First-principles data

| Compound | Space group | Functional | Remark | Total spin moment [μB per formula unit] |
|---|---|---|---|---|
| orthorhombic indium oxychloride (InOCl) | Pmmn | rev-vdW-DF2 | - | 0.00 |
| α-rubidium azide | I4/mcm | DFT (r2SCAN) | - | 0.00 |
| TaMoCo6 | P4/mmm | TPSS | another spin order may be lower | 2.01 |
| cubic Ba1 Fe1 La1 O6 Sr1 | F-43m | hybrid DFT (HSE06) | not the ground state | 3.0 |
| Rb2TeS2 | Imm2 | r2SCAN+rVV10 | - | 0.00 |
| Ba2MnZn2As2O2 | I4/mmm | DFT (r2SCAN) | - | 0.00 |
| monoclinic Bi4 Ti7 | C2/m | DFT (r2SCAN) | - | 0.00 |
| BaLa2PdO5 | P4/mbm | DFT (r2SCAN) | - | 0.00 |
| orthorhombic Fe1 Mn1 Ni1 Pd1 | Pmmm | DFT-PBE | another spin order may be lower | 7.42 |
| L10 CoPt | P4/mmm | DFT (LDA) | - | 2.27 |
| orthorhombic Mg2 O12 Si5 | Ima2 | DFT (r2SCAN) | - | 0.00 |
| alpha-zinc diphosphide | - | r2SCAN+rVV10 | - | 0.00 |
| rhombohedral K1 O2 V1 | R-3m | DFT (r2SCAN) | - | 0.00 |
| hexagonal B1 Nb2 Sn1 | P63/mmc | DFT (r2SCAN) | - | 0.00 |
| RhPtNiGa | F-43m | N12 | another spin order may be lower | 0.82 |
| Heusler Ni2HfAl | Fm-3m | DFT (r2SCAN) | - | 0.00 |
| monoclinic O5 Pt1 Sn3 | Pc | r2SCAN+rVV10 | - | 0.00 |
| tetragonal Co1 Fe1 Ga1 | I4mm | LDA (VWN) | other calculations of this phase find no net moment | 3.26 |
| cubic Ga1 Li2 Ta1 | F-43m | DFT (r2SCAN) | - | 0.00 |
| cubic vanadium disulfide (VS2) | Pa-3 | DFT (r2SCAN) | another spin order may be lower | 1.68 |
| tetragonal Ca5 Si3 | I4/mcm | DFT-PBEsol | - | 0.00 |
| tetragonal N1 Rb1 S2 V2 | P4/mmm | r2SCAN+rVV10 | - | 0.00 |
| tetragonal C1 Ge2 Mn2 Y1 | P4/mmm | DFT-PBEsol | another spin order may be lower | 1.19 |
| orthorhombic Pt3 Ru3 V2 | Pmmm | DFT (r2SCAN) | - | 0.00 |
| trigonal C1 Mn6 N2 | P-31m | DFT (r2SCAN) | other calculations of this phase find no net moment | 15.20 |
| tetragonal Cu2 Ga2 La1 | I4/mmm | DFT (r2SCAN) | - | 0.00 |
| CuCr2O4 | Fd-3m | HSEsol | - | 5.00 |
| Li5FeTi6O16 | Pm | PBE+U | another spin order may be lower | 5.01 |
| tetragonal Mn6 Pt1 Rh1 | P4/mmm | DFT (r2SCAN) | - | 7.13 |
| orthorhombic potassium ferrite (KFeO2) | Pbca | rVV10 | in its own antiferromagnetic order | 0.00 |
| tetragonal F4 Li2 Mg1 | I4/mmm | DFT (r2SCAN) | - | 0.00 |
| BaSrFeF6 | Aea2 | PBE+U | another spin order may be lower | 4.00 |